DFT results

According to LDA, a 2D slab of bulk Janus 3R-MoSSe (2 layers) has a cleavage energy of 0.36 J/m².